Computed values

At the r2SCAN+U level, monoclinic Li3Ni2SbO6 (C2/m, #12) shows an average spin moment per Ni atom including induced moments of 2 μB.